trigonal Rb₂InScS₄ (space group P-3m1) by DFT-r2SCAN (remark: without LO-TO splitting) → highest phonon wavenumber at q = 0 (without LO–TO splitting) 348 cm⁻¹
rhombohedral ZnGa₄As₄S (space group R3m) by HLE17 → CBM effective mass 0.06 m_e
Sc4Ru2CuGa (space group R-3m) by DFT-r2SCAN → interband ε2 at 3 eV 11, interband ε2 at 5 eV 11
Ba2BiAlS5 (space group Cmc21), (010) surface, ending in S over S, from the bulk band edges by r2SCAN+rVV10 → conduction band minimum below the vacuum level 4.01 eV
cubic SrMg₃ (space group Fm-3m) by DFT-r2SCAN → smallest magnesium–magnesium separation d_min 3.33 angstrom, shortest Sr–Mg distance 3.33 angstrom
Au(111) on SiO2(001) (α-cristobalite structure) by r2SCAN+rVV10 → film–substrate separation 1.37 angstrom
tetragonal Ti₃Ni (space group P4/mmm), in the Zr₃Ni lattice by LDA+SOC → N(E) within ~0.2 eV of EF 1.680 states/eV per atom, average electron speed at the Fermi level 1.709 10⁵ m/s
Ba₂GdNbO₆ double perovskite (space group I4/m) by DFT (LDA) → enthalpy of formation -3.42 eV atom⁻¹
monoclinic ordered Y₂Te₀.₅S₂.₅ (space group C2) by r2SCAN+rVV10 → enthalpy of formation -2.23 eV atom⁻¹
orthorhombic Sr₂Au₃Ag₄ (space group Fmmm), -1.5% uniaxial strain parallel to [001] by optB88-vdW → N(E) within ~0.2 eV of EF 0.341 states/eV per atom
monoclinic SrTaF₇ (space group P2₁/m) by DFT-PBEsol → hole effective mass (harmonic mean over directions) 3.900 m_e
Ca2Sn3O8 (space group C2/m) by DFT-r2SCAN → shear modulus 51.3 GPa, E-modulus 135 GPa, Poisson coefficient 0.32, crystal density 5.20 g/cm3, bulk modulus under hydrostatic loading 119 GPa, elastic anisotropy index Aᵁ 0.74
tetragonal Zr₄PdSi(332) surface (space group P4/mcc) by DFT-r2SCAN → workfunction 3.87 eV
orthorhombic BaZnZr₂N₄ (space group Cmcm) by DFT-r2SCAN → enthalpy of formation -1.33 eV atom⁻¹
ZnInAsTe (space group R3m), (01-18) surface, ending in InAs over ZnTe, from the bulk band edges by r2SCAN+rVV10 → surface ionization energy 5.09 eV
orthorhombic Ru₂ZnAl₃ (space group Cmmm) by PBEsol+DMFT → maximum dynamically screened moment of a d shell in the paramagnetic state 0.093 Bohr magnetons, max. instantaneous d moment 1.364 Bohr magnetons, mass enhancement factor 1.101
monoclinic Hf₂Nb₃P₂ (space group C2/m) by DFT-r2SCAN → elastic modulus c46 14.2 GPa
rhombohedral HgPb₃Se₃Te (space group R3m) by MACE-MPA-0 (machine-learned potential) → C11 39.92 GPa, C12 34.59 GPa, C13 10.03 GPa, C33 15.21 GPa, C44 7.87 GPa
tetragonal ordered MgTe₀.₅Se₀.₅ (space group I-42d), n-type carriers by r2SCAN with spin–orbit coupling → thermoelectric power at 900 K and a carrier density of 1e+18 cm⁻³ -492 μV K⁻¹, thermoelectric power at 900 K and a carrier density of 1e+19 cm⁻³ -305 μV K⁻¹, thermoelectric power at 900 K and a carrier density of 1e+20 cm⁻³ -174 μV K⁻¹
monoclinic Na₂Li₂SnO₄ (space group C2/m) by DFT-PBEsol (remark: without LO-TO splitting) → highest phonon wavenumber at q = 0 (without LO–TO splitting) 586 cm⁻¹
Hf2Ti3CN4 (space group I4mm), P substituting for N (site 2 of 4), 1 in 20 by DFT-HSE06 → N(E) within ~0.4 eV of EF 0.302 states/eV per atom
tetragonal Ti₄NiZn₃ (space group P4/mmm) by DFT-r2SCAN → Ti 3d orbital occupancy per atom 3.1, band center ε_3d − EF of occupied Ti states -1.75 eV, Ni 3d orbital occupancy per atom 8.8, band center ε_3d − EF of occupied Ni states -2.55 eV, Zn 3d orbital occupancy per atom 9.9, band center ε_3d − EF of occupied Zn states -7.47 eV
CuAlSiSe4 (space group I-4) by DFT-r2SCAN → elastic modulus c16 -0.1 GPa
Cs3Pu3SbS8 (space group R-3m) by r2SCAN+rVV10 → unsigned quadrupole coupling constant (QCC) of Sb 45.0 MHz, highest zero-field quadrupole resonance frequency of the Sb nuclei 13.5 MHz
Si₀.₆₄C₀.₃₆ glass (density 2.368 g/cm³) by r2SCAN+rVV10 (remark: a learned potential made the glass) → Cahill minimum lattice thermal conductivity at room temperature 1.3 W/m-K, glass-limit thermal conductivity from Cahill's formula for T ≫ ΘD 1.7 W/m-K, compressional wave velocity 8.47 km/s, transverse elastic wave velocity 5.32 km/s
monoclinic Ca₂LaHfAs₄ (space group P2/m) by r2SCAN+rVV10 → bulk modulus B 67 GPa
tetragonal MgAu₂Al (space group P4/mmm) by DFT-r2SCAN → colour parameter L* 94, CIE a* -1, colour coordinate b* 2, chroma C* 2
cubic ordered Mg₀.₁₂₅Zn₀.₈₇₅Se (space group F-43m), point defect Li_{Mg} by DFT-HSE06 → (0/+) defect level above the top of the valence band 0.10 eV, (0/+) defect level below the bottom of the conduction band 2.39 eV, (-/0) defect level above the top of the valence band 0.13 eV, (-/0) defect level below the bottom of the conduction band 2.36 eV
SrGaPO (space group P3m1) by ωB97X → calculated bandgap 7.04 eV
triclinic Sr₂HfBiO₆ (space group P-1) by SevenNet-0 (machine-learned potential) → frequency of the lowest Γ-point optical mode (negative values denote imaginary frequencies) 34.56 cm⁻¹
rhombohedral KFe(CO₃)₂ (space group R-3) by r2SCAN with spin–orbit coupling → MAE per unit volume 0.022 MJ/m³
TiNi2Cu (space group Pmmn) by DFT-r2SCAN → electric field gradient (EFG) Vzz at titanium nuclei 1.49 ×10²¹ V/m², (Vxx − Vyy)/Vzz at the Ti site 0.04, unsigned quadrupole coupling constant (QCC) of Ti 8.92 MHz, highest zero-field quadrupole resonance frequency of the Ti nuclei 1.91 MHz, electric field gradient (EFG) Vzz at nickel nuclei 0.74 ×10²¹ V/m², (Vxx − Vyy)/Vzz at the Ni site 0.39